First-principles data

According to DFT-r2SCAN, La3Ni4As4 [Immm] has a CIE L* of 72, a CIELAB a* of 0.00, a CIE b* of 5 and a C* (CIELAB color) of 5.
According to DFT-r2SCAN, RuAgZn2 [P4/mmm] has a CIE L* of 73, a CIELAB a* of 5, a CIE b* of 3 and a C* (CIELAB color) of 5.
According to DFT-r2SCAN, Sr2Cu3Zn5 [P-4m2] has a CIE L* of 89, a CIELAB a* of -1, a CIE b* of 10 and a C* (CIELAB color) of 10.
At the DFT-r2SCAN level, YMnSi [P4/nmm] shows a CIE L* of 75, a CIELAB a* of 1, a CIE b* of 4 and a C* (CIELAB color) of 4.
According to DFT-r2SCAN, Ti4PtC2 [Cmcm] has a CIE L* of 73, a CIELAB a* of 1, a CIE b* of 0.00 and a C* (CIELAB color) of 1.
According to DFT-r2SCAN, ZrTi5C6 [C2/m] has a CIE L* of 73, a CIELAB a* of 1, a CIE b* of 0.00 and a C* (CIELAB color) of 1.
According to DFT-r2SCAN, TiIrSn [F-43m] has a CIE L* of 80, a CIELAB a* of -4, a CIE b* of 6 and a C* (CIELAB color) of 8.
According to DFT-r2SCAN, YMg2Au2Zn2 [R-3m] has a CIE L* of 79, a CIELAB a* of 15, a CIE b* of 10 and a C* (CIELAB color) of 18.
According to DFT-r2SCAN, TbNiB4 [I4/mmm] has a CIE L* of 74, a CIELAB a* of 0.00, a CIE b* of 6 and a C* (CIELAB color) of 6.
According to DFT-r2SCAN, Ti2W3Si4 [P21/c] has a CIE L* of 74, a CIELAB a* of 3, a CIE b* of 4 and a C* (CIELAB color) of 5.
At the DFT-r2SCAN level, ScHfNiRh [F-43m] shows a CIE L* of 67, a CIELAB a* of 5, a CIE b* of 5 and a C* (CIELAB color) of 8.
At the DFT-r2SCAN level, La2NCl [R-3m] shows a CIE L* of 74, a CIELAB a* of 3, a CIE b* of 53 and a C* (CIELAB color) of 53.
According to DFT-r2SCAN, Dy3Pd2Ga9 [Immm] has a CIE L* of 83, a CIELAB a* of -1, a CIE b* of 3 and a C* (CIELAB color) of 3.
According to DFT-r2SCAN, Mg8RuCu2 [Immm] has a CIE L* of 84, a CIELAB a* of 1, a CIE b* of -2 and a C* (CIELAB color) of 2.
At the r²SCAN+rVV10 level, Ag2GaGeSe4 [I-4] shows a CIE L* of 60, a CIELAB a* of -1, a CIE b* of -4 and a C* (CIELAB color) of 4.
According to DFT-r2SCAN, Ba3Mg2Au4In2 [P-3m1] has a CIE L* of 84, a CIELAB a* of -4, a CIE b* of 3 and a C* (CIELAB color) of 5.